At the r2SCAN meta-GGA level, Zn<sub>5</sub>Ir<sub>2</sub>Sr (Immm, orthorhombic) shows an ε<sub>1</sub> at 633 nm of -5.5 and an optical dielectric constant (imaginary part, 633 nm) of 18.
According to r2SCAN meta-GGA, Al<sub>2</sub>Pd<sub>8</sub>Sb (C2/m, monoclinic) has an ε<sub>1</sub> at 633 nm of -6.0 and an optical dielectric constant (imaginary part, 633 nm) of 15.
At the r2SCAN meta-GGA level, AlMoZr (Imma, orthorhombic) shows an ε<sub>1</sub> at 633 nm of -5.1 and an optical dielectric constant (imaginary part, 633 nm) of 23.
At the r2SCAN meta-GGA level, ordered Y<sub>2</sub>Mg<sub>0.5</sub>Zn<sub>2.5</sub> (P4/mmm, tetragonal) shows an ε<sub>1</sub> at 633 nm of -4.7 and an optical dielectric constant (imaginary part, 633 nm) of 18.
According to r2SCAN meta-GGA, ZnPt<sub>8</sub>Y<sub>3</sub> (R3m, rhombohedral) has an ε<sub>1</sub> at 633 nm of 9.3 and an optical dielectric constant (imaginary part, 633 nm) of 22.
According to r2SCAN meta-GGA, AlCu<sub>2</sub>Pd<sub>6</sub> (Fmmm, orthorhombic) has an ε<sub>1</sub> at 633 nm of -9.3 and an optical dielectric constant (imaginary part, 633 nm) of 17.
At the r2SCAN meta-GGA level, Bi<sub>2</sub>SnPd<sub>7</sub>P<sub>2</sub> (I4/mmm, tetragonal) shows an ε<sub>1</sub> at 633 nm of -14 and an optical dielectric constant (imaginary part, 633 nm) of 25.
At the r2SCAN meta-GGA level, Ru<sub>4</sub>TaHf<sub>5</sub> (P4/mmm, tetragonal) shows an ε<sub>1</sub> at 633 nm of 2.9 and an optical dielectric constant (imaginary part, 633 nm) of 24.
According to r2SCAN meta-GGA, Sn<sub>2</sub>CuPtLa (P4/nmm, tetragonal) has an ε<sub>1</sub> at 633 nm of 1.3 and an optical dielectric constant (imaginary part, 633 nm) of 17.
At the r2SCAN meta-GGA level, VNi2Ir2 (C2/m) shows an ε<sub>1</sub> at 633 nm of -1.2 and an optical dielectric constant (imaginary part, 633 nm) of 43.
According to r2SCAN meta-GGA, TiP<sub>2</sub> (I4/mcm, tetragonal) has an ε<sub>1</sub> at 633 nm of 17 and an optical dielectric constant (imaginary part, 633 nm) of 19.
At the r2SCAN meta-GGA level, SnNbSe2 (P63/mmc) shows an ε<sub>1</sub> at 633 nm of 2.2 and an optical dielectric constant (imaginary part, 633 nm) of 11.
At the r2SCAN meta-GGA level, Ag<sub>2</sub>PtIrLa<sub>4</sub> (P2/m, monoclinic) shows an ε<sub>1</sub> at 633 nm of -11 and an optical dielectric constant (imaginary part, 633 nm) of 11.
At the r²SCAN+rVV10 level, BiGaInCa (Pmmm, orthorhombic) shows an ε<sub>1</sub> at 633 nm of -18 and an optical dielectric constant (imaginary part, 633 nm) of 20.
According to r2SCAN meta-GGA, ZrTaMnRu (P4mm) has an ε<sub>1</sub> at 633 nm of 16 and an optical dielectric constant (imaginary part, 633 nm) of 28.
According to r2SCAN meta-GGA, Nb<sub>4</sub>Ti<sub>2</sub>Ge<sub>5</sub> (Ibam, orthorhombic) has an ε<sub>1</sub> at 633 nm of 6.9 and an optical dielectric constant (imaginary part, 633 nm) of 20.
According to r2SCAN meta-GGA, InPt<sub>3</sub>Mg<sub>2</sub>La<sub>3</sub> (Amm2, orthorhombic) has an ε<sub>1</sub> at 633 nm of -4.7 and an optical dielectric constant (imaginary part, 633 nm) of 19.
At the r2SCAN meta-GGA level, GaZn<sub>2</sub>Rh<sub>5</sub>B<sub>2</sub> (P4/mbm, tetragonal) shows an ε<sub>1</sub> at 633 nm of 2.3 and an optical dielectric constant (imaginary part, 633 nm) of 16.
According to r2SCAN meta-GGA, Ga<sub>6</sub>YCa<sub>5</sub> (Immm, orthorhombic) has an ε<sub>1</sub> at 633 nm of -6.7 and an optical dielectric constant (imaginary part, 633 nm) of 18.
According to r2SCAN meta-GGA, SrPdCuSb2 (P4/nmm) has an ε<sub>1</sub> at 633 nm of -0.01 and an optical dielectric constant (imaginary part, 633 nm) of 5.1.
According to r2SCAN meta-GGA, NiFe<sub>4</sub>Mo (F-43m, cubic) has an ε<sub>1</sub> at 633 nm of -0.29 and an optical dielectric constant (imaginary part, 633 nm) of 28.